{"compound": "Ca₂PtAg", "space_group": "Fm3̄m, No. 225", "method": "r²SCAN+rVV10", "cell volume [Å³]": 353.8, "number of atoms in the cell": 16}
{"compound": "Fe2RhGe", "space_group": "F-43m", "method": "DFT (PBE)", "volume of the conventional unit cell [Å³]": 205.9, "number of formula units Z": 4, "volume per atom [Å³]": 12.87}
{"compound": "Mg3CdO4", "space_group": "Cmmm", "method": "DFT (r2SCAN)", "volume of the unit cell [Å³]": 165.5, "number of atoms in the cell": 16, "volume per atom [Å³]": 10.34}
{"compound": "NiAgCu₄Al₂", "space_group": "R3m, No. 160", "method": "DFT (r2SCAN)", "cell volume V (hexagonal axes) [Å³]": 303.5, "number of atoms in the cell": 24}
{"compound": "Cs₄ZnH₆", "space_group": "Cm, No. 8", "method": "r²SCAN+rVV10", "cell volume (22 atoms) [Å³]": 559.2, "volume per atom [Å³]": 25.42}
{"compound": "δ-titanium hydride", "space_group": "Fm3̄m, No. 225", "method": "SevenNet-0 (machine-learned potential)", "conventional cell volume [Å³]": 86.54, "number of formula units Z": 4}
{"compound": "CaMgS₂", "space_group": "Cmcm, No. 63", "method": "DFT (PBEsol)", "volume of the unit cell [Å³]": 348.0, "number of atoms in the cell": 16, "volume per atom [Å³]": 21.75}
{"compound": "In₃Ni₂", "space_group": "Immm, No. 71", "method": "DFT (PBEsol)", "unit cell volume [Å³]": 177.2, "number of formula units Z": 2, "volume per atom [Å³]": 17.72}
{"compound": "spinel CdFe2O4", "space_group": "Fd-3m", "method": "r²SCAN+rVV10", "volume of the unit cell (56 atoms) [Å³]": 655.2, "volume per atom [Å³]": 11.70}
{"compound": "fluorite-type PtIn₂", "method": "SCAN", "unit cell volume (12 atoms) [Å³]": 254.7, "volume per atom [Å³]": 21.23}
{"compound": "Sn₃SiGe₄", "space_group": "P3m1, No. 156", "method": "GFN1-xTB (tight binding)", "unit cell volume (8 atoms) [Å³]": 215.9, "volume per atom [Å³]": 26.99}
{"compound": "Hf₂TaTc", "space_group": "P4mm, No. 99", "method": "r²SCAN+rVV10", "unit cell volume [Å³]": 74.40, "number of formula units Z": 1, "volume per atom [Å³]": 18.60}
{"compound": "Sr₃MoO₆", "space_group": "P2₁/c, No. 14", "method": "CHGNet 0.3.0 (machine-learned potential)", "conventional cell volume (Z = 2) [Å³]": 304.6}
{"compound": "In5GaN6", "space_group": "P3m1", "method": "PET-OMat-S (machine-learned potential)", "unit cell volume [Å³]": 184.6, "number of atoms in the cell": 12}
{"compound": "Ru₂Au₂CdGe", "space_group": "P6̄m2, No. 187", "method": "DFT (PBE)", "volume of the unit cell [Å³]": 98.58, "number of atoms in the cell": 6}
{"compound": "alpha-titanium", "method": "revPBE", "volume of the unit cell (2 atoms) [Å³]": 35.60}
{"compound": "CsCl-type RhIn", "space_group": "Pm-3m", "method": "DFT (r2SCAN)", "unit cell volume (Z = 1) [Å³]": 33.05}
{"compound": "potassium hydroxide (KOH)", "space_group": "P2₁/c, No. 14", "method": "RPBE", "unit cell volume (12 atoms) [Å³]": 241.2}
{"compound": "tin sesquiselenide (Sn₂Se₃)", "space_group": "R3̄m, No. 166", "method": "rev-vdW-DF2", "conventional cell volume (hexagonal axes, Z = 3) [Å³]": 390.9}
{"compound": "Rb4HClBr2", "space_group": "P2/m", "method": "r²SCAN+D4", "unit cell volume (Z = 1) [Å³]": 293.1, "volume per atom [Å³]": 36.64}
{"compound": "Nd₂EuVSe₆", "space_group": "Pnnm, No. 58", "method": "DFT (r2SCAN)", "conventional cell volume (40 atoms) [Å³]": 992.4, "volume per atom [Å³]": 24.81}
{"compound": "Ba₂CrO₄", "space_group": "P2₁/c, No. 14", "method": "DFT (r2SCAN)", "volume of the unit cell (Z = 4) [Å³]": 476.0}
{"compound": "hexagonal barium bromide", "method": "DFT (PBE)", "cell volume V [Å³]": 313.7, "number of atoms in the cell": 9, "volume per atom [Å³]": 34.85}
{"compound": "ZrCl4", "space_group": "P2/c", "method": "PBE+D3(BJ)", "unit cell volume (10 atoms) [Å³]": 275.5}
{"compound": "Ti₂N₂S", "space_group": "I4/mmm, No. 139", "method": "r²SCAN+SOC", "volume of the unit cell (10 atoms) [Å³]": 166.3, "volume per atom [Å³]": 16.63}
{"compound": "RbHfSe₃", "space_group": "C2/m, No. 12", "method": "r²SCAN+rVV10", "unit cell volume [Å³]": 594.0, "number of atoms in the cell": 20}
{"compound": "cubic boron arsenide", "method": "PET-OMAD-S (machine-learned potential)", "unit cell volume (8 atoms) [Å³]": 109.1}
{"compound": "K₂Al₂Po₃Te", "space_group": "Fmm2, No. 42", "method": "DFT (PBEsol)", "unit-cell volume (Z = 4) [Å³]": 1053}
{"compound": "Mg₂CdZnO₄", "space_group": "P4/mmm, No. 123", "method": "PBE+D3(BJ)", "unit cell volume [Å³]": 86.10, "number of formula units Z": 1, "volume per atom [Å³]": 10.76}
{"compound": "MnBi₂Se₂Te₂", "space_group": "R3m, No. 160", "method": "PBE+D3(BJ)", "unit cell volume (hexagonal axes) [Å³]": 584.7, "number of formula units Z": 3}
{"compound": "LaScOTe₂", "space_group": "P4/nmm, No. 129", "method": "DFT (r2SCAN)", "conventional cell volume [Å³]": 263.3, "number of atoms in the cell": 10}
{"compound": "Ta₂V₂WMo", "space_group": "P4mm, No. 99", "method": "r²SCAN+rVV10", "unit-cell volume [Å³]": 93.00, "number of formula units Z": 1}